Simulation summary

HSE06 with spin–orbit coupling gives BiS2 in C2/m, monoclinic an undoped Seebeck coefficient at 600 K in the density-of-states scattering model of -482 μV/K and an undoped Seebeck coefficient at 900 K in the density-of-states scattering model of -260 μV/K.